Task: estimate the r²SCAN+rVV10 result for orthorhombic Te$_{2}$Se [Pnnm].
Answer: ionization potential of the 2D sheet 4.52 eV, monolayer electron affinity χ 3.59 eV, monolayer thickness excluding van der Waals radii 2.04 Å, bulk interlayer spacing 4.90 Å and minimum interatomic separation between neighbouring layers 3.88 Å